Simulation summary

Task: estimate the r2SCAN result for La12Ni6Sb (Im-3).
Answer: field gradient Vzz (La) -5.71 ×10²¹ V/m², field gradient's asymmetry (La) 0.32, quadrupole coupling size (La) 28.5 MHz, highest NQR line (La) 6.04 MHz, field gradient Vzz (Ni) 7.09 ×10²¹ V/m² and field gradient's asymmetry (Ni) 0.47